Compound  Symmetry  Functional  Result
ZnN6  C2, No. 5  DFT-PBEsol  unit cell volume (Z = 4) 395.8 Å³
CaMg2  P6_3/mmc, No. 194  RPBE  unit cell volume 353.0 Å³; number of formula units Z 4
LaZn  Pm-3m  DFT-r2SCAN  unit cell volume (2 atoms) 52.98 Å³
GaAlSb2  P3m1, No. 156  DFT-PBE  unit cell volume 359.6 Å³; number of formula units Z 3
YCN  C2/m, No. 12  DFT-r2SCAN  unit cell volume 170.1 Å³; number of atoms in the cell 12
AgZn2GaSe4  I-42m  r2SCANh  unit cell volume (16 atoms) 379.2 Å³
Mn2SeSO8  Amm2  MACE-MPA-0 (machine-learned potential)  unit cell volume (Z = 2) 325.0 Å³; volume per atom 13.54 Å³
antifluorite sodium oxide  -  PET-OMAD-S (machine-learned potential)  unit cell volume (12 atoms) 170.1 Å³
Y2ZnNiSe5  P1  r2SCAN+rVV10  unit cell volume (72 atoms) 1807 Å³; volume per atom 25.10 Å³
CdPbSe2  P4mm, No. 99  DFT (LDA)  unit cell volume 104.2 Å³; number of formula units Z 1
NaAgF4  I4/mcm  r2SCAN+D3(BJ)  unit cell volume 310.3 Å³; number of atoms in the cell 24
MnCoNi  P3m1, No. 156  MEAM (force field)  unit cell volume (3 atoms) 34.16 Å³